Compound  Symmetry  System  Theory  Result
LaAg<sub>2</sub>Ga<sub>2</sub>  I4/mmm, no. 139  -  r²SCAN  resistivity times mean free path, ρλ (along c) 9.243 10⁻¹⁶ Ω m²
R-3 ZnPtF6(01-12) on C2/c BiVO4(010)  -  -  r2SCAN+rVV10  work of separation 0.849 J/m²; shortest distance across 2.03 Å; interface dipole 1.56 eV
BaGe<sub>4</sub>O<sub>9</sub>  P321, no. 150  at 300 kelvin  r²SCAN  frequency below which heat is carried (50%) 60 cm-1; frequency below which heat is carried (90%) 277 cm-1
Rb<sub>2</sub>PO<sub>3</sub>F  Pnma, no. 62  -  r²SCAN  energy above hull 0.0 meV/atom; cohesive energy 4.64 eV/atom; density 3.52 g/cm³
YPtZn2  Cmcm  -  r²SCAN  permittivity at 633 nm (ε1) -7.6; permittivity at 633 nm (ε2) 14
Sc3InN4  I4/mmm  +2% uniaxial strain along [001], other dimensions held  r2SCAN0  calculated smallest direct gap 2.817 eV
Sr<sub>2</sub>SiS<sub>4</sub>  P2<sub>1</sub>, no. 4  temperature: 300  Boltzmann equation in r2SCAN  mean lattice thermal conductivity in r2SCAN at 300 K 0.854 W/(m K); lattice thermal conductivity in its worst direction at 300 K by the Boltzmann equation in r2SCAN 0.71 W/(m K); ratio of the best direction's lattice thermal conductivity to the worst's at 300 K by the Boltzmann equation in r2SCAN 1.37; mean width of the phonons, as a share of their frequency, at 300 K by the Boltzmann equation in r2SCAN 4.95 %; share of the lattice thermal conductivity that is tunnelling between modes at 300 K by the Boltzmann equation in r2SCAN 22.64 %
CaB<sub>2</sub>TeO<sub>6</sub>  R-3, no. 148  -  r²SCAN  distance to the next valence band 1.55 eV